## Mg6NiPtPd4 [I4/mmm], -0.8% uniaxial strain along [001]
PBEsol+DMFT results
electronic heat capacity coefficient: 9.17 mJ/(mol K²)

## Ta$_{5}$Nb$_{2}$Mn [Pbam, no. 55]
DFT (r2SCAN) results
convex hull distance ΔE$_{hull}$: 69 meV/atom
cohesive energy: 6.95 eV per atom
N(E$_{F}$): 1.04 per eV per atom
Sommerfeld parameter γ from the bare DOS at E$_{F}$: 19.68 mJ/(mol K²)
ρ: 13.59 g/cm3
ΔE$_{f}$ with SOC: 0.028 eV per atom

## Hf$_{2}$CrPd [P4/mmm, no. 123]
DFT (r2SCAN) results
convex hull distance ΔE$_{hull}$: 97 meV/atom
cohesive energy: 5.37 eV per atom
N(E$_{F}$): 0.67 per eV per atom
Sommerfeld parameter γ from the bare DOS at E$_{F}$: 6.28 mJ/(mol K²)
ρ: 12.32 g/cm3
ΔE$_{f}$ with SOC: -0.294 eV per atom

## Ru4IrRhSi2 [P-4m2]
PBEsol+DMFT results
electronic heat capacity coefficient: 27.144 mJ/(mol K²)

## LaCoZn [P$\bar{6}$m2, no. 187]
PBEsol+DMFT results
electronic heat capacity coefficient: 9.177 mJ/(mol K²)

## antiperovskite La3AlN [Pm-3m], at: R
r²SCAN, harmonic results
band-edge frequency ratio f$_{upper}$/f$_{lower}$ of the first phononic bandgap calculated with r2SCAN (1 if no gap exists): 1.29
vibrational zero-point energy at the r²SCAN level: 27.7 meV/atom
S$_{vib}$(298 K, r2SCAN): 193.0 J/(mol K)
frequency of the softest phonon at R from r2SCAN DFT (negative if the mode is unstable): 29 cm⁻¹

## NbNi$_{2}$Rh [Pmmn, no. 59]
DFT (r2SCAN) results
convex hull distance ΔE$_{hull}$: 4 meV/atom
cohesive energy: 5.67 eV per atom
N(E$_{F}$): 0.36 per eV per atom
Sommerfeld parameter γ from the bare DOS at E$_{F}$: 3.44 mJ/(mol K²)
ρ: 10.09 g/cm3

## Ti$_{6}$O [P$\bar{3}$1c, no. 163]
PBEsol+DMFT results
electronic heat capacity coefficient: 11.984 mJ/(mol K²)

## Heusler TiCo$_{2}$Al [Fm$\bar{3}$m, no. 225]
PBEsol+DMFT results
electronic heat capacity coefficient: 18.824 mJ/(mol K²)

## MgFeRhO$_{4}$ [P4$_{1}$22, no. 91]
r²SCAN+U results
constant-volume heat capacity at 50 K: 11.2 J/(mol K)
constant-volume heat capacity at 100 K: 40.6 J/(mol K)
constant-volume heat capacity at 200 K: 97.3 J/(mol K)
constant-volume heat capacity at 298 K: 129.5 J/(mol K)
constant-volume heat capacity at 600 K: 161.0 J/(mol K)
constant-volume heat capacity at 1000 K: 169.4 J/(mol K)

## Sr$_{2}$Rh$_{3}$PtSn$_{4}$ [P$\bar{4}$m2, no. 115]
DFT (r2SCAN) results
convex hull distance ΔE$_{hull}$: 39 meV/atom
cohesive energy: 4.56 eV per atom
N(E$_{F}$): 0.71 per eV per atom
Sommerfeld parameter γ from the bare DOS at E$_{F}$: 16.7 mJ/(mol K²)
ρ: 8.52 g/cm3
ΔE$_{f}$ with SOC: -0.687 eV per atom

## TeS2O8 [C2]
a learned potential, harmonic, at constant volume, without any electrons' part, on a structure that the potential relaxed and DFT didn't results
constant-volume heat capacity C$_{V}$ at 298 K (MLIP, harmonic approximation): 176 J/(mol K)